DFT results

HSE06 run on Zn₂AlBiO₆ (space group R3) finished: calculated band gap = 2.49 eV
HSE06+D3 run on Zr3Te4S2 (space group P3m1) finished: calculated band gap = 0.00 eV